Simulation summary

formula; symmetry; system; functional; remark; result
Co2TiSi; Fm-3m; (331) surface; r2SCAN meta-GGA; -; γ_surf 2.66 J m⁻²
CuGa2AsSe2; #119; -; HSE06 + SOC; -; "intrinsic a-axis conductivity normalised by the relaxation time τ at 600 K 0.0010 ×10¹⁸ per Ω m s; intrinsic a-axis conductivity normalised by the relaxation time τ at 900 K 0.030 ×10¹⁸ per Ω m s; intrinsic σ/τ along c at 600 K 0.00094 ×10¹⁸ per Ω m s; intrinsic σ/τ along c at 900 K 0.027 ×10¹⁸ per Ω m s"
InGaPSb; P3m1; (11-20) surface, 6.3 Å film; r2SCAN meta-GGA; -; "average nearest-neighbour interatomic distance 2.494 Å; z_max − z_min of the slab's atomic positions 5.141 Å; closest atom–atom distance 2.345 Å"
HfNI; R-3m; -; r²SCAN+rVV10; -; "average Hf Bader charge 2.34 e; average N Bader charge -1.75 e; average I Bader charge -0.58 e"
intermetallic La5RuSn2; #55; -; r2SCAN meta-GGA; -; ΔEf -0.71 eV per atom
NbVMn2; Fm-3m; -; r2SCAN meta-GGA; -; DOS at the Fermi level 0.61 per eV per atom
rubidium potassium silver fluoride Rb2KAgF5; #12; -; HSE06 hybrid DFT; -; maximum absolute local magnetic moment on Ag (atomic-sphere integration) 0.57 μB
HfCoSi; Cmcm; -; r2SCAN meta-GGA; -; "total DOS at the Fermi energy calculated with SOC 0.38 per eV per atom; cohesive energy per atom with spin-orbit coupling (SOC) 5.86 eV per atom"
CdZn4Se4S; #44; -; r2SCAN meta-GGA; -; "ratio of bulk to shear moduli (K/G) 2.38; longitudinal wave speed cL 4.40 km/s; transverse sound velocity 2.28 km/s; average sound velocity 2.56 km/s; TD 267 K; minimum lattice thermal conductivity 0.61 W/(m K)"
intermetallic Zr2Rh; #139; -; r2SCAN meta-GGA; -; "real part of the dielectric function at 633 nm 0.09; ε2 at 633 nm 29"
zinc beryllium sulfide Zn4BeS5; #119; F substituting for S, growth environment most conducive to this defect, lattice site 2c (0, 0.5, 0.25); r²SCAN with HSE06 band edges; -; defect formation energy E^f for a mid-gap Fermi level 2.28 eV
Ca2PtAu; Amm2; -; PET-OMat-S (machine-learned potential); -; ΔEf -0.87 eV per atom
Au2InSn; R3m; -; DFT (PBEsol); -; ΔEf -0.13 eV per atom
lithium niobium oxide Li7NbO6; #146; vacancy on the Li sublattice, 9b site (0.02, 0.73, 0.56); r²SCAN with HSE06 band edges; "further charges may be stable; The perfect crystal gains by a distortion that a defect or a carrier set off in another calculation, so it is probably unstable at 0 K, and these numbers are for the undistorted form"; "number of unpaired electrons per defect of charge 0 1; number of unpaired electrons per defect of charge -1 0.00"
calcium silver oxide CaAg2O4; #88; -; r2SCAN meta-GGA; -; "energy above the convex hull 0.0 meV atom⁻¹; cohesive energy per atom 3.85 eV per atom; theoretical density 5.99 g cm⁻³"
RbTaOBr2Cl2; #5; -; r²SCAN+rVV10 shifted to the HSE06 gap; -; "zero-frequency electronic refractive index 1.96; ion-clamped dielectric constant 3.86; real refractive index (589 nm) 2.05; Δn(λ → ∞) 0.151; optical anisotropy Δn (589 nm) 0.200; Abbe number Vd 14"
AlB2P2As; #44; +0.5% (100) biaxial strain; r2SCAN meta-GGA; -; lowest optical phonon frequency at Γ (imaginary shown as negative) 128.6 1/cm
Si3C; #44; -3% (001) biaxial strain; TPSS; -; electronic DOS in a window of about ±0.2 eV centered on the Fermi energy 0.185 states/eV per atom
indium aluminum nitride InAl3N4; #156; at a pressure of 16 GPa; DFT (PBEsol); -; "lowest optical phonon frequency at Γ (imaginary shown as negative) 85.89 1/cm; lattice thermal conductivity (κxx + κyy + κzz)/3 at 300 K 103.2 W/(m K); κL perpendicular to c at 300 K 138.2 W/(m K); lattice thermal conductivity in the c direction at 300 K 33.22 W/(m K); Tr(κL)/3 at 300 K with zero isotopic mass variance 103.7 W/(m K)"
rubidium silver mercury fluoride Rb3AgHg2F9; #164; -; HSE06 hybrid DFT; -; maximum absolute local magnetic moment on Ag (atomic-sphere integration) 0.52 μB
SnO2(110) [P4_2/mnm] covered by CdS(10-10) [P6_3mc]; -; -; r²SCAN+rVV10 with HSE06 band edges; -; "band offset VBM(CdS) − VBM(SnO2) 1.43 eV; band offset CBM(CdS) − CBM(SnO2) 0.771 eV"
platinum tin antimonide Pt7SnSb2; #139; -; r2SCAN meta-GGA; -; "occupation n_5d per Pt atom 9.1; barycentre of the filled part of the Pt 5d band referenced to the Fermi energy -3.57 eV; occupation n_5s per Sn atom 1.4; barycentre of the filled part of the Sn 5s band referenced to the Fermi energy -8.50 eV; occupation n_5p per Sn atom 2.6; barycentre of the filled part of the Sn 5p band referenced to the Fermi energy -5.32 eV"
SrAg4Ge2; Cmmm; -; r2SCAN meta-GGA; -; "abs. cross section per particle volume (small sphere in water, 400–700 nm) 23 μm²/μm³; abs. cross section per particle volume (small sphere in water, 700–1350 nm) 7.7 μm²/μm³"
vanadium platinum telluride VPtTe4; #10; -; r²SCAN+rVV10; doubtful: it includes the strain energy of another functional's geometry; ΔEf -0.40 eV per atom